DFT results

When cubic Mn-I boracite (Mn3B7O13I) is calculated with r2SCAN+U and HSE06 (remark: signs depend on the cell's orientation), the piezoelectric stress coefficient (e14) is 0.73 C/m².
When B (phase not stated) is measured, the cohesive energy is 562.7 kJ/mol (atomisation enthalpy at 298 K). When B (β-rhombohedral, R-3m) is measured, the density is 2340 kg/m³. We ran r²SCAN on alpha-rhombohedral B and found that its energy above hull is 0.0 meV/atom, its cohesive energy is 6.19 eV/atom and its density is 2.48 g/cm³.
Measurements on Tl2SnTe5 (I4/mcm) find a density of 7.54 g/cm³ (tetragonal, directly measured density). We ran r2SCAN+rVV10 on Tl2SnTe5 [I4/mcm] and found that its density is 7.25 g/cm³, its energy above competing phases is -1 meV/atom and its cohesive energy is 2.82 eV/atom.
We ran r2SCAN+rVV10 on C20H34N4O8Pd [P-1] and found that its energy above hull is 258 meV/atom, its cohesive energy is 4.42 eV/atom and its density is 1.71 g/cm³.
When the lithium-indium pair (Li_i–In_Ga) in monoclinic Ga2O3 is calculated with HSE06 (remark: shallow levels aren't counted), the only stable charge is 1 e.
Measurements on PtSe2 (P-3m1) find a = 3.732, c = 5.072 Å (CdI2 type). When PtSe2 [P-3m1] is calculated with OFR2, the lattice constant a is 3.734 Å and the lattice constant c is 5.209 Å.
When p-type carriers in Mg3WN3 [Cmcm] is calculated with r2SCAN + spin-orbit coupling (remark: The undoped crystal's own electrons and holes change the coefficient by 10 μV/K or more up to 10²⁰ per cm³ at 300 K, up to 10²⁰ at 600 K and up to 10²¹ at 900 K, and the second set's often at heavier doping and lower temperature too. Those values, of which some even have their sign reversed, hang on the overlap, and on giving electrons and holes the same relaxation time. r2SCAN can close a real gap), the Seebeck coefficient at 300 K (doping 1e+18 per cm³) is 2 μV/K, the Seebeck coefficient at 300 K (doping 1e+19 per cm³) is 2 μV/K, the Seebeck coefficient at 300 K (doping 1e+20 per cm³) is 0 μV/K and the Seebeck coefficient at 300 K (doping 1e+21 per cm³) is -11 μV/K.
When LaRuB2 [Cmcm] is calculated with r²SCAN, the mean Bader charge (La) is 1.23 e, the mean Bader charge (Ru) is -0.66 e and the mean Bader charge (B) is -0.28 e.
When Pr3UO6Cl3 [P6_3/m] (for T = 300 K) is calculated with r²SCAN, the median speed (heat carriers along the worst direction) is 1.9 km/s and the median lifetime (heat carriers along the worst direction) is 7.6 ps.
We ran r²SCAN on GdCuO2 [P6_3/mmc] and found that its net moment is 0.00 μB/atom.
We ran r²SCAN on Ti4FeCo3 [P4/mmm] (remark: metallic, and in good metals electrons carry most of the heat) and found that its bulk over shear modulus is 1.70, its longitudinal sound speed is 6.43 km/s, its transverse sound speed is 3.69 km/s, its mean sound speed is 4.10 km/s, its Debye temperature is 515 K and its minimum lattice thermal conductivity is 1.4 W/(m K).
When the La2MgCu2 (110) surface [P4/mbm] (outermost layer a half layer of Mg, subsurface La) is calculated with r²SCAN, the outer atoms move out from slab middle (Mg) is -0.35 Å.
We ran r2SCAN with HSE06 band edges on aluminum at the magnesium position in Mg2SiO4 [Fd-3m] (remark: further charges may be stable) and found that its zero phonon line (hole capture at charge 0) is 6.48 eV, its relaxation energy (hole capture at charge 0) is 2.80 eV, its mean phonon energy (hole capture at charge 0) is 62 meV, its lower bound on the Huang Rhys factor (hole capture at charge 0) is 44.9, its classical barrier to nonradiative capture (hole capture at charge 0) is 1.21 eV and its emission peak if radiative (hole capture at charge 0) is 3.68 eV.
We ran r²SCAN on Er3Ni6Ga2 [Im-3m] and found that its colour CIELAB (L*) is 85, its colour CIELAB (a*) is -2, its colour CIELAB (b*) is 11 and its colour CIELAB (C*) is 11.
When MgHfPt [P4/nmm] is calculated with r²SCAN, the states at the Fermi level is 0.57 per eV per atom.
We ran LDA on PdO2F [C222_1] and found that its lowest optical phonon at the zone centre (negative if imaginary) is 134.4 cm⁻¹.
When ScMn6Sn2Ge4 [P6/mmm] is calculated with r²SCAN, the field gradient Vzz (Sc) is -1.32 ×10²¹ V/m², the field gradient's asymmetry (Sc) is 0.00, the quadrupole coupling size (Sc) is 7.02 MHz, the highest NQR line (Sc) is 1.50 MHz, the field gradient Vzz (Mn) is 3.88 ×10²¹ V/m² and the field gradient's asymmetry (Mn) is 0.92.
We ran r2SCAN+rVV10 with HSE06 band edges on P21/c Bi2O3(010) on P63/mmc MoSe2(0001) and found that its valence offset (film less substrate) is -0.475 eV.
When Mo3S7 [Cmcm] is calculated with r2SCAN+rVV10, the largest atomic moment is 0.98 μB, the magnetisation is 0.00 T, the size of the spin polarisation at Fermi level is 0.00 % and the lead of parallel spins over the best other order is -32 meV per magnetic atom.
When La3Pd2Sn3 [Cmcm] is calculated with r²SCAN, the shear modulus is 35.8 GPa, the Young's modulus is 92.0 GPa, the Poisson ratio is 0.28, the density is 7.69 g/cm³, the hydrostatic bulk modulus is 70.2 GPa and the universal anisotropy index is 0.08.
We ran r2SCAN+rVV10 on Fm-3m MnO(100) on P42/mnm SnO2(100) and found that its work of separation is 1.60 J/m², its shortest distance across is 1.95 Å and its interface dipole is -2.81 eV.
When SrPt [Pnma] is calculated with r²SCAN, the energy of formation is -0.86 eV/atom.
When LiVN2 [I-42d] is calculated with HSE06, the calculated band gap is 2.26 eV.
We ran r2SCAN + spin-orbit coupling on p-type carriers in Ba2SrMoO6 [C2/m] and found that its Seebeck coefficient at 600 K (doping 1e+18 per cm³) is 788 μV/K, its Seebeck coefficient at 600 K (doping 1e+19 per cm³) is 590 μV/K, its Seebeck coefficient at 600 K (doping 1e+20 per cm³) is 393 μV/K and its Seebeck coefficient at 600 K (doping 1e+21 per cm³) is 205 μV/K.
We ran r²SCAN on a film of Nb3Mg on SiO2 (remark: a learned potential made the glass) and found that its effective work function is 3.327 eV and its work function of the parted electrode is 3.370 eV.
We ran HSE06 + spin-orbit coupling on p-type carriers in SrCaSn [Pnma] and found that its highest power factor over relaxation time (300 K) is 4.9 ×10¹⁰ W/(m K² s), its highest power factor over relaxation time (600 K) is 11 ×10¹⁰ W/(m K² s) and its highest power factor over relaxation time (900 K) is 16 ×10¹⁰ W/(m K² s).
We ran r2SCAN+rVV10 on C28H28CuN14 [P-1] and found that its energy above hull is 245 meV/atom, its cohesive energy is 4.92 eV/atom and its density is 1.57 g/cm³.
When Nb3Co2Cu [P-3m1] is calculated with optB88-vdW, the density of states within about 0.2 eV of the Fermi level is 0.891 states/eV per atom.
When Y2SiO5 [P2_1/c] is calculated with r²SCAN, the highest polar longitudinal frequency is 1067 cm-1.
When RbCuAl(PO4)2 [P2_1/c] is calculated with r2SCAN+U, the mean Bader charge (Rb) is 0.90 e, the mean Bader charge (Cu) is 1.30 e, the mean Bader charge (Al) is 2.61 e, the mean Bader charge (P) is 3.89 e and the mean Bader charge (O) is -1.57 e.
We ran r²SCAN on SrCdBiH [P4/nmm] and found that its shear modulus is 20.3 GPa, its Young's modulus is 51.3 GPa, its Poisson ratio is 0.26, its density is 7.01 g/cm³, its hydrostatic bulk modulus is 34.7 GPa and its universal anisotropy index is 0.72.
We ran r²SCAN on Ti3P-type La3Ge [P42/n] and found that its magnetisation is 0.039 T and its spin polarisation at Fermi level is -8 %.